First-principles data

[DFT (PBEsol)] aluminum (I4/mmm): conventional cell volume = 33.36 Å³, number of atoms in the cell = 2